Simulation summary

Fe5GeB2 [I4/mcm]
functional: DFT (r2SCAN)
formation energy: -0.16 eV/atom

In3GaNSb3 [R3m]
functional: hybrid DFT (HSE06)
formation energy: 0.13 eV/atom